Simulation summary

formula; space group; system; method; remark; result
Cr2ZrS4; -; (001) film, about 11 Å thick (on the ordered crystal's own axes), with Te for the outermost S; PBEsol; -; work function Φ 4.51 eV
monoclinic lithium silver lead chloride (Li6AgPb8Cl24); C2, no. 5; -; HSEsol; -; E_form -1.34 eV per atom
orthorhombic lithium manganese neptunium oxide (LiMnNp2O8); Cmmm, no. 65; -; r²SCAN+U; -; "Mn–O nearest-neighbor distance 1.87 angstrom; Np–O nearest-neighbor distance 1.91 angstrom; Li–O nearest-neighbor distance 1.98 angstrom"
dehydroxylated pyrophyllite (Al2Si4O11); -; O monovacancy (V_O), Wyck. 1a, frac. coords. 0 0 0; r²SCAN+rVV10 with HSE06 band edges; -; "zero-phonon line for electron capture in charge state +1 3.89 eV; reorganization energy for electron capture by the q = +1 defect 1.62 eV; mean phonon energy of the q → q − 1 electron-capture transition with q = +1 60 meV; lower limit on the Huang–Rhys factor for electron capture by a center of charge +1 27.2; classical electron capture barrier ΔE_b (initial charge +1) 0.80 eV; emission peak energy for radiative electron capture in charge state +1 2.27 eV"
rhombohedral CsBrF6; R-3, no. 148; electrons in the conduction band; HSE06 + spin-orbit coupling; The electrons are so heavy that they may hop rather than move in bands, which the calculation assumes; "Seebeck coefficient α for a doping density of 1e+18/cm³ at 900 K -816 μV/K; Seebeck coefficient α for a doping density of 1e+19/cm³ at 900 K -618 μV/K; Seebeck coefficient α for a doping density of 1e+20/cm³ at 900 K -419 μV/K; Seebeck coefficient α for a doping density of 1e+21/cm³ at 900 K -216 μV/K"
triclinic C10H16O5; P-1, no. 2; -; r²SCAN+rVV10; -; cell volume per atom 8.1 A^3/atom
tetragonal lanthanum niobium silicide (LaNbSi); P4/nmm, no. 129; -; r²SCAN; -; "volume dependence of the magnetic moment, ∂ln m/∂ln V 1.76; bulk modulus 66.7 GPa"
trirutile-type MgTa2O6; -; Ti dopant on a Ta site (Ti_Ta); HSE06; further charges may be stable; "transition level ε(0/1−) measured from the VBM 0.53 eV; transition level ε(0/1−) measured down from the CBM 3.88 eV; transition level ε(1−/2−) measured from the VBM 3.85 eV; transition level ε(1−/2−) measured down from the CBM 0.55 eV"
Ca2LaMn2O7; Cmcm; -; r²SCAN+U; -; "La 5d orbital occupancy per atom 1.1; centroid of the occupied La 5d PDOS (E_F = 0) -4.46 eV; La 4f orbital occupancy per atom 0.2; centroid of the occupied La 4f PDOS (E_F = 0) -3.48 eV; Mn 3d orbital occupancy per atom 4.9; centroid of the occupied Mn 3d PDOS (E_F = 0) -4.84 eV"
orthorhombic intermetallic Y2Ru2Al; Immm, no. 71; -; r²SCAN; -; "real dielectric function ε_1(633 nm) 1.6; imaginary permittivity ε″ at 633 nm 16"
LiCd2(SeO3)2(OH); P21/c; -; r²SCAN; -; "electron effective mass at 7° from the a axis 0.91 m₀; m_e* along b 1.4 m₀; electron effective mass in a direction tilted 7 degrees from the perpendicular to the ab plane 2.6 m₀"
monoclinic CuScSeS; C2/m, no. 12; -; HSE06 + spin-orbit coupling; -; intrinsic σ/τ at 900 K 0.00036 ×10¹⁸ per Ω m s
orthorhombic intermetallic Co3Ir; Pmmn, no. 59; -; r²SCAN; -; "elastic stiffness constant C44 73.9 GPa; elastic stiffness constant C55 76.9 GPa; elastic stiffness constant C66 99.2 GPa"
monoclinic HfO2; P21/c, no. 14; hafnium–oxygen divacancy (V_Hf–V_O); HSE06; "the host may rearrange around v_Hf–v_O(+2); a lower state of v_Hf–v_O(+2) may be missing; v_Hf(+1) can rearrange into a lower defect; the host may rearrange around v_Hf(+1); a lower state of v_Hf(+1) may be missing"; association energy (positive = bound) for Fermi level at the host's own trapped hole's level -0.05 eV
TaPd5Cu2; I4/mmm; -; r²SCAN; -; "vibrational free energy F_vib at T = 50 K 27 meV/atom; vibrational free energy F_vib at T = 100 K 23 meV/atom; vibrational free energy F_vib at T = 200 K 3 meV/atom; vibrational free energy F_vib at T = 298 K -29 meV/atom; vibrational free energy F_vib at T = 600 K -169 meV/atom; vibrational free energy F_vib at T = 1000 K -415 meV/atom"
tetragonal magnesium mercury beryllium telluride (MgHg2BeTe4); P-4m2, no. 115; -; PBEsol; -; wavenumber of the lowest-lying optical phonon at the Brillouin zone centre (negative if imaginary) 23.25 cm-1